First-principles data

Within r²SCAN, Fe<sub>9</sub>Si<sub>3</sub>O<sub>16</sub> [C2] is found to have a unit cell volume (Z = 2) of 557.2 Å³.
Within PBE, Ca2HfRuO6 [No. 12] is found to have a unit cell volume (Z = 2) of 248.0 Å³ and a volume per atom of 12.40 Å³.